Computed values

[LDA] α-SnS (space group #62), uniaxially strained by -2.25% along [010] (remark: doubtful: it relaxed to a cell whose proportions differ from the given one's by over 8%): lowest Γ-point phonon frequency excluding acoustic modes (imaginary reported as negative) = 40.37 cm^-1
[EAM (force field)] FeNi3Al4 (space group #123), -1.2% (100) biaxial strain: lowest Γ-point phonon frequency excluding acoustic modes (imaginary reported as negative) = 92.89 cm^-1
[PBEsol] BaPdZn2 (space group #166), +1.2% (0001) biaxial strain: lowest Γ-point phonon frequency excluding acoustic modes (imaginary reported as negative) = 51.92 cm^-1
[PET-OMat-S (machine-learned potential)] ScInSSe (space group #160): lowest Γ-point phonon frequency excluding acoustic modes (imaginary reported as negative) = 39.04 cm^-1
[PBEsol] ordered Ge0.25Sn0.75 (space group #122): lowest Γ-point phonon frequency excluding acoustic modes (imaginary reported as negative) = 40.05 cm^-1
[SevenNet-0+D3(BJ) (machine-learned potential)] YZr2NbO8 (space group #82): lowest Γ-point phonon frequency excluding acoustic modes (imaginary reported as negative) = 103.6 cm^-1
[PBEsol] Ca2MgTe3 (space group #164): lowest Γ-point phonon frequency excluding acoustic modes (imaginary reported as negative) = 66.59 cm^-1, relative permittivity ε_r (electronic contribution, averaged over directions) = 7.418, direction-averaged lattice contribution to the thermal conductivity at 300 K = 4.000 W/m·K, phonon thermal conductivity perpendicular to the c-axis at 300 K = 3.733 W/m·K, κ_ph ∥ c at 300 K = 4.535 W/m·K, isotopically pure lattice thermal conductivity κ_pure at 300 K, averaged over x, y and z = 4.082 W/m·K
[PET-MAD-S 1.6 (machine-learned potential)] Ag2ZnGeTe2Se2 (space group P1): lowest Γ-point phonon frequency excluding acoustic modes (imaginary reported as negative) = 27.15 cm^-1
[r2SCAN] TaV2Mn (space group #71): lowest Γ-point phonon frequency excluding acoustic modes (imaginary reported as negative) = 171.8 cm^-1
[PBEsol] Cu2ZnPbSe4 (space group I-42m): lowest Γ-point phonon frequency excluding acoustic modes (imaginary reported as negative) = 53.25 cm^-1
[PBEsol] VTiCN (space group #160), at a pressure of 2.5 GPa: lowest Γ-point phonon frequency excluding acoustic modes (imaginary reported as negative) = 203.0 cm^-1
[PET-OMat-S+D3(BJ) (machine-learned potential)] Cu2HgGeS2Se2 (space group #5): lowest Γ-point phonon frequency excluding acoustic modes (imaginary reported as negative) = 32.28 cm^-1
[PBEsol] Cs2NaFeBr6 (space group Fm-3m) (remark: not the ground state): lowest Γ-point phonon frequency excluding acoustic modes (imaginary reported as negative) = 19.71 cm^-1
[r2SCAN] CsRbH2Cl4 (space group I422): lowest Γ-point phonon frequency excluding acoustic modes (imaginary reported as negative) = 36.14 cm^-1, relative permittivity ε_r (electronic contribution, averaged over directions) = 2.398, long-wavelength index of refraction (isotropic average) = 1.548, birefringence (n_e − n_o) = -0.097
[rVV10] ordered NiTe0.25S0.75 (space group #6), uniaxial ε_[100] = +1.5%, ε_⊥ = 0: lowest Γ-point phonon frequency excluding acoustic modes (imaginary reported as negative) = 70.38 cm^-1
[PBEsol] BaCaMo4O8 (space group #38), uniaxially strained by +1.2% along [001]: lowest Γ-point phonon frequency excluding acoustic modes (imaginary reported as negative) = 83.64 cm^-1
[CHGNet 0.3.0 (machine-learned potential)] SrCoCu2O4 (space group #123): lowest Γ-point phonon frequency excluding acoustic modes (imaginary reported as negative) = -362.7 cm^-1
[r2SCAN] RbHS (space group #63), (001) in-plane biaxial strain of +2%, no out-of-plane cell relaxation: lowest Γ-point phonon frequency excluding acoustic modes (imaginary reported as negative) = 45.20 cm^-1, relative permittivity ε_r (electronic contribution, averaged over directions) = 2.640, long-wavelength index of refraction (isotropic average) = 1.625
[MACE-MPA-0 (machine-learned potential)] NbRuRhCu (space group Pmmm): lowest Γ-point phonon frequency excluding acoustic modes (imaginary reported as negative) = 132.7 cm^-1
[HSE06] Al7As2Sb5 (space group #160): lowest Γ-point phonon frequency excluding acoustic modes (imaginary reported as negative) = 33.60 cm^-1
[r2SCAN] Rb3RhH6 (space group #225), uniaxial ε_[110] = -2.4%, ε_⊥ = 0: lowest Γ-point phonon frequency excluding acoustic modes (imaginary reported as negative) = 78.90 cm^-1, relative permittivity ε_r (electronic contribution, averaged over directions) = 3.246, long-wavelength index of refraction (isotropic average) = 1.802
[PBEsol] CdAc2O4 (space group #139): lowest Γ-point phonon frequency excluding acoustic modes (imaginary reported as negative) = -131.0 cm^-1
[PBEsol] Mg4SSe3 (space group I-42m): lowest Γ-point phonon frequency excluding acoustic modes (imaginary reported as negative) = 80.73 cm^-1, relative permittivity ε_r (electronic contribution, averaged over directions) = 4.617, long-wavelength index of refraction (isotropic average) = 2.149, birefringence (n_e − n_o) = 0.002
[HSE06] ordered Cd0.75Hg0.25Se (space group #160): lowest Γ-point phonon frequency excluding acoustic modes (imaginary reported as negative) = 23.90 cm^-1
[CHGNet 0.3.0 (machine-learned potential)] Mg2EuAs2 (space group P-3m1), -1.5% biaxial strain in the (0001) plane: lowest Γ-point phonon frequency excluding acoustic modes (imaginary reported as negative) = 72.39 cm^-1
[SevenNet-l3i5+D3(BJ) (machine-learned potential)] BiAlSb2S6 (space group #160): lowest Γ-point phonon frequency excluding acoustic modes (imaginary reported as negative) = 27.99 cm^-1
[PET-OMat-S (machine-learned potential)] ScSnN (space group #187): lowest Γ-point phonon frequency excluding acoustic modes (imaginary reported as negative) = -34.02 cm^-1
[r2SCAN] Ba2Ga3Si (space group P6/mmm), -1% biaxial strain in the (11-20) plane: lowest Γ-point phonon frequency excluding acoustic modes (imaginary reported as negative) = 64.28 cm^-1
[CHGNet 0.3.0 (machine-learned potential)] B5PAsSb3 (space group R3m), -1.5% biaxial strain in the (10-10) plane: lowest Γ-point phonon frequency excluding acoustic modes (imaginary reported as negative) = 44.38 cm^-1
[MACE-MPA-0+D3(BJ) (machine-learned potential)] In2Ga3P3As2 (space group #160), +1.5% (11-20) biaxial strain: lowest Γ-point phonon frequency excluding acoustic modes (imaginary reported as negative) = 38.38 cm^-1
[PET-OMat-S (machine-learned potential)] Cu2HgSnS4 (space group #121): lowest Γ-point phonon frequency excluding acoustic modes (imaginary reported as negative) = 43.55 cm^-1
[PBEsol] Mo3N (space group #182), fixed Ti3N cell: lowest Γ-point phonon frequency excluding acoustic modes (imaginary reported as negative) = 115.0 cm^-1